Computed values

Task: estimate the r2SCAN with the coupling to phonons result for Be₅Al₃B₄ in P-43m (spin-orbit: if heavy).
Answer: Sommerfeld constant from r2SCAN with any spin-orbit coupling correction included 4.43 mJ/(mol K²)

Q: What does r2SCAN+rVV10 with HSE06 band edges give for a F dopant on a Te site (F_Te) in ordered ZnTe₀.₅Se₀.₅ in Cm (Wyckoff site 2a, (x, y, z) = (0.43, 0, 0.8), atomic chemical potentials minimizing the defect formation energy)?
A: The defect formation energy E^f for a mid-gap Fermi level is 1.59 eV.

Q: What does DFT-r2SCAN give for Ba₄Nb₆O₁₃ in P4mm?
A: The magnetization M is 0.00 Bohr magnetons per atom.

Task: estimate the HSE06 + SOC result for YAlC in Cmcm.
Answer: Seebeck coefficient S (undoped, DOS scattering, 300 K) 0 μV/K, Seebeck coefficient S (undoped, DOS scattering, 600 K) 5 μV/K and Seebeck coefficient S (undoped, DOS scattering, 900 K) 8 μV/K

Q: What does DFT-HSE06 give for Fr₄CdAs₂ in R-3m?
A: The calculated minimum vertical gap between the valence and conduction bands is 1.12 eV, the calculated E_gap with SO coupling is 0.75 eV and the calculated direct band gap with SOC is 0.98 eV.

Task: estimate the r2SCAN shifted to the HSE06 gap result for Sr3Cu2Sc2O5Se2 in I4/mmm.
Answer: direct-transition absorption onset at α = 1 × 10⁴ cm⁻¹ 2.80 eV, calculated onset energy in excess of the band gap E_g 0.05 eV, direct-transition absorption onset at α = 10 × 10⁴ cm⁻¹ 3.81 eV, coefficient of direct absorption for 589 nm light 0.00 per μm and ideal solar cell efficiency for a 0.5 μm thick absorber with direct absorption only 6.8 %

Q: What does DFT-r2SCAN give for NiPtZn in Amm2?
A: The average atomic basin volume of nickel from Bader analysis is 11.0 Å³, the average atomic basin volume of platinum from Bader analysis is 17.6 Å³ and the average atomic basin volume of zinc from Bader analysis is 10.4 Å³.

Q: What does r2SCAN + SOC give for holes in Ba₂YCu₅S₆ in C2/m (remark: The undoped crystal's own electrons and holes change the coefficient by 10 μV/K or more up to 10¹⁸ per cm³ at 900 K, and the second set's often at heavier doping and lower temperature too. Those values hang on the gap, and on giving electrons and holes the same relaxation time. r2SCAN usually makes a gap too narrow. HSE06 gives these bands a gap of 1.83 eV)?
A: The maximum S²σ/τ at 300 K is 5.2 ×10¹⁰ W/(m K² s), the maximum S²σ/τ at 600 K is 14 ×10¹⁰ W/(m K² s) and the maximum S²σ/τ at 900 K is 22 ×10¹⁰ W/(m K² s).

Task: estimate the DFT-r2SCAN result for Si2(CN2)N2 in Aea2.
Answer: valence-band separation E_v1 − E_v2 0.00 eV

Q: What does DFT-r2SCAN give for Ta₃WRu in Cmcm?
A: The electronic density of states at the Fermi level N(E_F) is 0.28 per eV per atom.

Q: What does DFT-r2SCAN give for neptunium disilicide in I4₁/amd?
A: The electronic density of states at the Fermi level N(E_F) is 0.69 per eV per atom.

Q: What does r2SCAN+D3(BJ) give for magnesium indium selenide in I-42m (remark: doubtful: it includes the strain energy of another functional's geometry)?
A: The enthalpy of formation is -0.92 eV per atom.

Q: What does DFT-r2SCAN give for Zn₂SnGeN₄ in Pmn2₁?
A: The phonon cut-off frequency ν_max is 756 1/cm, the highest long-wavelength LO phonon frequency ω_LO is 756 1/cm, the average phonon frequency ⟨ω⟩ is 386 1/cm, the Debye temperature from the mean phonon frequency is 740 K, the widest gap in the phonon density of states is 115 1/cm and the E_ZPE is 71.8 meV atom⁻¹.

Q: What does HSE06+D3(BJ) give for a P dopant on a S site (P_S) (site 1 of 2) in GaSH in P1 (1/8 substitution)?
A: The calculated max. energy gap near E_F is 1.713 eV, the calculated E_gap (HOMO-LUMO) is 0.666 eV, the total spin moment per cell is 1 μB and the largest on-site spin moment is 0.263 μB.

Q: What does DFT-r2SCAN give for NbPt₃ in Pmmn (300 K)?
A: The cubic-to-harmonic force ratio in percent at classical thermal displacements is 16, the four-phonon scattering as a percentage of all scattering of heat-carrying phonons is 7 and the wave-like tunneling share of κ_L in percent is 3.

Q: What does DFT-r2SCAN give for YPdCu₄ in P-6m2?
A: The ħω_p (intraband, unscreened) is 5.17 eV, the minimum unscreened plasma energy over polarizations is 4.29 eV, the −ε_1/ε_2 at 633 nm is 0.64, the solar-weighted absorptance of an optically thick sample is 31 %, the daylight transmittance of a 10 nm film is 35 % and the bandwidth of hyperbolic dispersion is 0.00 eV.

Task: estimate the DFT-r2SCAN result for a Zr₃Cu₄Si₂ contact to CdSe (0001).
Answer: energy per unit interface area -0.26 J/m^2

Q: What does r2SCAN+rVV10 give for R-3m BaTiF6(11-20) on Cmcm InI(001), fit 3?
A: The work per unit area to separate the interface into two free surfaces is 0.379 J/m^2, the d_min (film–substrate) is 2.66 Å and the interface dipole potential step ΔV is -0.223 eV.

Q: What does r2SCAN+rVV10 give for MnTeI in Pmmn?
A: The average atomic basin volume of manganese from Bader analysis is 12.8 Å³, the average atomic basin volume of tellurium from Bader analysis is 35.8 Å³ and the average atomic basin volume of iodine from Bader analysis is 41.2 Å³.

Q: What does DFT-r2SCAN give for Mg4Au2Ga in R-3m?
A: The reflectivity (450 nm) is 81 %, the reflectivity (550 nm) is 82 %, the reflectivity (633 nm) is 80 % and the reflectivity (650 nm) is 79 %.

Task: estimate the DFT-PBEsol result for the Mn₂Rh₃Sb(10-10) surface in P-3m1 (3.8 Å thick).
Answer: E_surf 2.01 J/m^2

Task: estimate the SCAN+rVV10 result for CdIn2Se2Te2 in C2.
Answer: hole conductivity effective mass (directional harmonic mean) 0.215 m₀

Task: estimate the r2SCAN+rVV10 result for Rb₆Au₂OF in R-3m.
Answer: interband ε_2 at 3 eV 0.70 and interband ε_2 at 5 eV 4.1

Task: estimate the r2SCAN+U result for Pu₂ClF₄ in R-3m.
Answer: d_NN(Pu–F) 2.41 Å and d_NN(Cl–F) 3.14 Å